DFT results

TaS2 (space group No. 166), two-dimensional crystal, 4 layers thick by PBE+D3(BJ) → cleavage energy Ecl 0.57 J/m²
SnO (space group No. 62), two-dimensional crystal, 4 layers thick by r2SCAN+rVV10 → cleavage energy Ecl 0.35 J/m²
1T-SnSe2 (space group P-3m1), sheet, 3 layers by PBE+D3(BJ) → cleavage energy Ecl 0.38 J/m²
In2TeSe (space group R3m), sheet, 2 layers by MACE-MPA-0+D3(BJ) (machine-learned potential) → cleavage energy Ecl 0.31 J/m²
Sb2SeTe2 (space group No. 160), two-dimensional crystal, 3 layers thick by PBE+D3(BJ) → cleavage energy Ecl 0.52 J/m²
ordered In0.5Ga0.5Se (space group No. 160), two-dimensional crystal, 4 layers thick by PET-MAD-S 1.6+D3(BJ) (machine-learned potential) → cleavage energy Ecl 0.31 J/m²
InSbSeTe2 (space group No. 160), two-dimensional crystal, 2 layers thick by PBE+D3(BJ) → cleavage energy Ecl 0.44 J/m²
InS (space group P63/mmc), sheet, 2 layers by PBE+D3(BJ) → cleavage energy Ecl 0.30 J/m²
BiSbTe3 (space group P21/m), sheet, 2 layers by PET-MAD-S 1.6+D3(BJ) (machine-learned potential) → cleavage energy Ecl 0.33 J/m²
ZrSn2Se6 (space group C2/m), sheet, 1 layer by rev-vdW-DF2 → cleavage energy Ecl 0.29 J/m²
AlOCl (space group Pmmn), sheet, 3 layers by PBE+D3(BJ) → cleavage energy Ecl 0.24 J/m²
2H-WSSe (space group No. 186), two-dimensional crystal, layer number N = 1 by r2SCAN+D3(BJ) → cleavage energy Ecl 0.48 J/m²
ordered BiSbSe1.5Te1.5 (space group No. 8), two-dimensional crystal, layer number N = 1 by PBE+D3(BJ) → cleavage energy Ecl 0.45 J/m²
GeSSe (space group No. 156), two-dimensional crystal, layer number N = 1 by PET-OMat-S+D3(BJ) (machine-learned potential) → cleavage energy Ecl 0.34 J/m²
Bi3SbS2Te4 (space group No. 8), two-dimensional crystal, layer number N = 1 by r2SCAN+D3(BJ) → cleavage energy Ecl 0.32 J/m²
PtO2 (space group No. 186), two-dimensional crystal, 5 layers thick by PBE+D3(BJ) → cleavage energy Ecl 0.48 J/m²